DFT results

NaNi₂CoO₄ in Cmmm
functional: r2SCAN+U+rVV10
conventional cell volume (16 atoms): 145.0 Å³

SrMg₅Au₃ in Cmcm
functional: r²SCAN
unit cell volume (Z = 4): 825.5 Å³

Ti₂CPb in C2/m
functional: r²SCAN
unit-cell volume (8 atoms): 125.9 Å³

La₂Ag₃Ga in Imm2
functional: r²SCAN
volume of the unit cell (Z = 2): 304.2 Å³

CaBeB₂O₅ in C2
functional: r2SCAN+rVV10
conventional cell volume: 173.0 Å³
number of atoms in the cell: 18

FrNa₄Br₅ in Immm
functional: PET-MAD-S 1.6 (machine-learned potential)
cell volume V (Z = 2): 647.4 Å³

CrGa in P4/nmm
functional: r²SCAN
volume of the unit cell (Z = 2): 51.72 Å³

LaO₂ in Immm
functional: r2SCAN+rVV10
unit-cell volume (12 atoms): 195.7 Å³

Al₂InBi₃ in P6/mmm
functional: PET-OMat-S (machine-learned potential)
conventional cell volume: 169.8 Å³
number of formula units Z: 1

In₃GaAs₂Sb₂ in Pmm2
functional: GGA-PBEsol
unit cell volume: 237.7 Å³
number of formula units Z: 1

Ti₃PtS₈ in R3̄m
functional: rev-vdW-DF2
volume of the unit cell (hexagonal axes, Z = 3): 698.2 Å³

NbRh in P2/m
functional: PET-OMat-S (machine-learned potential)
unit-cell volume (Z = 3): 96.28 Å³

La₃BiAs in Pnma
functional: r2SCAN+rVV10
unit cell volume: 645.6 Å³
number of formula units Z: 4

ScY₂AlN₄ in R3̄m
functional: GGA-PBEsol
unit cell volume (hexagonal axes, 24 atoms): 288.1 Å³

Ag₄CuSi in P4/mmm
functional: HISS
cell volume (Z = 1): 111.4 Å³

Ti3Sn in Pm-3m
functional: DFT-LDA
unit-cell volume (Z = 1): 67.46 Å³

CdSnAs₂ (cadmium tin arsenide) in Pmn2₁
functional: GGA-PBEsol
cell volume V (8 atoms): 226.0 Å³

Co2VSi in Fm-3m
functional: PET-OMat-S (machine-learned potential)
cell volume V: 182.5 Å³
number of atoms in the cell: 16

Hf₂ZrGeO₈ in Pmm2
functional: GGA-PBE
volume of the conventional unit cell (Z = 1): 134.0 Å³

PbDyCuSe₃ in Pnma
functional: r²SCAN
unit cell volume: 582.2 Å³
number of formula units Z: 4

Fr₂PaF₆ in P3̄m1
functional: r²SCAN
cell volume V: 200.3 Å³
number of formula units Z: 1

Pb₃Ta₂SeS₃ in R3m
functional: vdW-DF3-opt2
volume of the conventional unit cell (hexagonal axes, Z = 3): 628.0 Å³

TiW2NbSi4 in Pmm2
functional: r²SCAN
cell volume V: 119.4 Å³
number of formula units Z: 1
volume per atom: 14.93 Å³

NaCa12Sn4SbTe18 in P4mm
functional: r²SCAN
unit-cell volume: 1174 Å³
number of formula units Z: 1